According to r2SCAN+rVV10, Se2 Ta1 (space group Pm, no. 6) has a hole mass (along b) of 0.60 m_e, a hole mass (along a) of 2.3 m_e and a hole mass (normal to the ab plane) of 7.1 m_e.